Simulation summary

Compound, Space group, Case, Theory, Remark, Result
Cu2VO3(PO4), No. 8, "(010)-oriented surface, Cu termination above 2 O", DFT-r2SCAN, -, "shift of the outer Cu atoms toward the vacuum, relative to the slab midplane -0.81 Å"
Si5O(PO4)6 (silicon oxide phosphate), No. 148, "(2-1-16)-oriented surface, O (out of 3 O) termination above 2 O, SiO, 2 O (out of 3 O) and O", DFT-r2SCAN, -, "shift of the outer O atoms toward the vacuum, relative to the slab midplane 0.34 Å"
La6BiO12, No. 148, "(14-50)-oriented surface, 2 O termination above La6BiO8", DFT-r2SCAN, -, "shift of the outer O atoms toward the vacuum, relative to the slab midplane -0.18 Å"
DyAgSe2, No. 19, "(010)-oriented surface, Se termination above Se and DyAg", DFT-r2SCAN, -, "shift of the outer Se atoms toward the vacuum, relative to the slab midplane 0.05 Å"
SnGeTe2, R-3m, "(0001) surface, ending in half a plane of Sn over Te", r²SCAN+rVV10, -, "shift of the outer Sn atoms toward the vacuum, relative to the slab midplane -0.30 Å"
CoC4N2H4Cl2, No. 65, "(021)-oriented surface, 2 H termination above C2Cl", r²SCAN+rVV10, -, "shift of the outer H atoms toward the vacuum, relative to the slab midplane -0.23 Å"
Ca3Ga4, Immm, "(001) surface, ending in Ca over Ga", DFT-r2SCAN, -, "shift of the outer Ca atoms toward the vacuum, relative to the slab midplane 0.00 Å"
SrSbSe2F, No. 129, "(100)-oriented surface, SrSbSe2F termination above SrSbSe2F", r²SCAN+rVV10, -, "shift of the outer Sr atoms toward the vacuum, relative to the slab midplane -0.13 Å; shift of the outer Sb atoms toward the vacuum, relative to the slab midplane 0.03 Å; shift of the outer F atoms toward the vacuum, relative to the slab midplane 0.11 Å"
K3Co2F7, No. 5, "(100)-oriented surface, F termination above K", r²SCAN+U, -, "shift of the outer F atoms toward the vacuum, relative to the slab midplane -0.01 Å"
ε-Au3In, -, "(100)-oriented surface, Au3In termination above Au3In", DFT-r2SCAN, -, "shift of the outer Au atoms toward the vacuum, relative to the slab midplane 0.00 Å; shift of the outer In atoms toward the vacuum, relative to the slab midplane 0.23 Å"
RbFeP2O7 (rubidium iron pyrophosphate), No. 14, "(001)-oriented surface, half a plane of O termination above half a plane of O and Rb", r²SCAN+U, -, "shift of the outer O atoms toward the vacuum, relative to the slab midplane 0.12 Å"
melilite-type Dy2Be2GeO7, -, "(101)-oriented surface, BeO (out of BeO2) termination above O (out of BeO2) and DyO", DFT-r2SCAN, -, "shift of the outer O atoms toward the vacuum, relative to the slab midplane 0.05 Å; shift of the outer Be atoms toward the vacuum, relative to the slab midplane -0.15 Å"
ThCr2Si2-type BaCu2S2, -, "(001)-oriented surface, half a plane of Ba termination above S", DFT-r2SCAN, "The ionisation energy lies outside the usual range, so it may be wrong", "shift of the outer Ba atoms toward the vacuum, relative to the slab midplane -0.56 Å"
CH5B9Br5Cs, No. 129, "(100)-oriented surface, H termination above 2 Br and B", r²SCAN+rVV10, -, "shift of the outer H atoms toward the vacuum, relative to the slab midplane 0.11 Å"
PdTe2O5, No. 15, "(110)-oriented surface, Te (out of TeO2) termination above O, 2 O (out of TeO2) and Te", r²SCAN+rVV10, -, "shift of the outer Te atoms toward the vacuum, relative to the slab midplane -0.21 Å"
YScO3 (yttrium scandate), No. 194, "(10-11)-oriented surface, half a plane of Y termination above 2 O", DFT-r2SCAN, -, "shift of the outer Y atoms toward the vacuum, relative to the slab midplane -0.34 Å"